First-principles data

formula, space group, method, remark, result
spinel Fe2ZnO4, "Fd-3m, #227", r2SCAN0, -, unit-cell volume (56 atoms) 591.4 Å³
MgSnO2, P4mm, MACE-MPA-0+D3(BJ) (machine-learned potential), -, volume of the conventional unit cell 68.53 Å³; number of atoms in the cell 4
MoRuN2, P63/mmc, PBEsol, -, volume of the conventional unit cell 77.64 Å³; number of atoms in the cell 8
Tl5Pb3Br12, P-62m, r2SCAN+rVV10, -, volume of the unit cell (Z = 1) 679.4 Å³
Ga2In4Sb3As3, "P-4m2, #115", PET-OMAD-S (machine-learned potential), -, volume of the conventional unit cell (12 atoms) 352.3 Å³
IrZnF6, "R-3, #148", PBEsol, -, "volume of the unit cell (hexagonal axes, 24 atoms) 301.8 Å³"
PdTa, "P4/mmm, #123", optB88-vdW, -, cell volume (2 atoms) 32.66 Å³; volume per atom 16.33 Å³
InSb3S6, "Cmc21, #36", HSE06+D3, -, cell volume V 1061 Å³; number of atoms in the cell 40
Tl4Ni7(PO4)6, Cm, r2SCAN+U, -, unit cell volume 1002 Å³; number of atoms in the cell 82
Al, Fm-3m, MEAM (force field), -, unit cell volume (4 atoms) 66.17 Å³
WHfO5, "Pm, #6", PBE, -, cell volume V (Z = 1) 97.76 Å³; volume per atom 13.97 Å³
Ga4Mn3YO12, "Im-3, #204", PBEsol, not the ground state, conventional cell volume 396.5 Å³; number of atoms in the cell 40; volume per atom 9.912 Å³
Mn2YCaO6, "Pmc21, #26", r²SCAN, -, cell volume 214.6 Å³; number of formula units Z 2
SnSi2O6, "C222, #21", RPBE, -, cell volume 300.5 Å³; number of atoms in the cell 18
GaIn7Fe6O21, "P21/m, #11", r2SCAN+U, -, volume of the unit cell 824.6 Å³; number of atoms in the cell 70; volume per atom 11.78 Å³
In4NPSb2, "R3m, #160", r²SCAN, -, "cell volume V (hexagonal axes, Z = 3) 659.3 Å³; volume per atom 27.47 Å³"
Al2OsThSi, "I4mm, #107", r²SCAN, -, volume of the unit cell 188.9 Å³; number of formula units Z 2
Mg3Zn2S3Se2, Cm, r²SCAN, -, conventional cell volume 452.8 Å³; number of formula units Z 2
TiFe3Al2, P4/mmm, PBEsol, -, conventional cell volume 71.70 Å³; number of atoms in the cell 6
Mn2O3, C2/c, r2SCAN+rVV10, -, volume of the conventional unit cell 404.0 Å³; number of atoms in the cell 40; volume per atom 10.10 Å³
Al4Rh3Pt, "Im-3m, #229", HISS, -, cell volume (16 atoms) 212.4 Å³; volume per atom 13.28 Å³
MgRh6Al5, Immm, r²SCAN, -, volume of the unit cell 320.9 Å³; number of atoms in the cell 24
U2O2Cl5, "Cmmm, #65", MACE-MPA-0 (machine-learned potential), -, unit cell volume (Z = 2) 494.1 Å³; volume per atom 27.45 Å³
Al2PAs, P-4m2, r²SCAN, -, unit cell volume (4 atoms) 86.54 Å³